Crystal	Symmetry	Method	Result
Al2RuNi	P4/mmm	PBEsol	unit-cell volume (4 atoms) 50.14 Å³; volume per atom 12.53 Å³
Pt5NiAl9	R3	GAM	unit-cell volume (hexagonal axes, 45 atoms) 718.1 Å³